Crystal	Symmetry	Theory	Result
K1 S2 Ti1	No. 166	MACE-MPA-0 (machine-learned potential)	unit-cell volume (hexagonal axes) 251.5 Å³; number of formula units Z 3; volume per atom 20.96 Å³
Br1 Cl1 Cs2 O6 U2	No. 6	GGA-PBEsol	volume of the unit cell 275.9 Å³; number of formula units Z 1; volume per atom 22.99 Å³
Al3 Ca2 Hf18 N23	No. 160	r²SCAN	unit cell volume (hexagonal axes) 1613 Å³; number of atoms in the cell 138
Ca1 Li1 N1	No. 62	r²SCAN	volume of the unit cell (Z = 4) 169.6 Å³; volume per atom 14.13 Å³
rock-salt VN	Fm-3m	SevenNet-l3i5 (machine-learned potential)	cell volume V 70.19 Å³; number of atoms in the cell 8; volume per atom 8.774 Å³
MnSi2O6	P-1	r²SCAN+U+rVV10	conventional cell volume 208.3 Å³; number of formula units Z 2
ordered ZnS0.8Se0.2	No. 160	r²SCAN	cell volume (hexagonal axes) 605.3 Å³; number of atoms in the cell 30; volume per atom 20.18 Å³
Ba2 Bi1 O6 V1	No. 36	r²SCAN	unit-cell volume (Z = 4) 754.0 Å³